Simulation summary

crystal  symmetry  theory  unscreened plasma energy of free electrons [eV]  least unscreened plasma energy over polarisations [eV]  lowest plasmon [eV]  sunlight absorbed by an opaque piece [%]  daylight through a 10 nm film [%]  width of hyperbolic range [eV]
BaAgSn2S4  Cmcm  r²SCAN+rVV10  2.16  1.64  13.98  69  49  0.07